Calculated properties

crystal	space group	theory	result
Hf6ON	P-31c	r²SCAN	energy above hull (E_hull) 4 meV per atom; cohesive energy per atom 6.98 eV atom⁻¹; density of states at the Fermi level 0.61 per eV per atom; unrenormalized Sommerfeld coefficient γ0 11.52 mJ/(mol K²); density ρ 13.26 g/cm³; formation energy with SOC -1.254 eV atom⁻¹
AlCuCoV	F-43m	r²SCAN	energy above hull (E_hull) 115 meV per atom; cohesive energy per atom 4.44 eV atom⁻¹; density of states at the Fermi level 0.18 per eV per atom; unrenormalized Sommerfeld coefficient γ0 1.72 mJ/(mol K²); density ρ 6.86 g/cm³
Mo2VSi6	C222	r²SCAN	energy above hull (E_hull) 20 meV per atom; cohesive energy per atom 5.33 eV atom⁻¹; density of states at the Fermi level 0.25 per eV per atom; unrenormalized Sommerfeld coefficient γ0 5.22 mJ/(mol K²); density ρ 5.82 g/cm³
SrPd2GaGe	P4/nmm	r²SCAN	energy above hull (E_hull) 25 meV per atom; cohesive energy per atom 4.09 eV atom⁻¹; density of states at the Fermi level 0.54 per eV per atom; unrenormalized Sommerfeld coefficient γ0 6.35 mJ/(mol K²); density ρ 7.43 g/cm³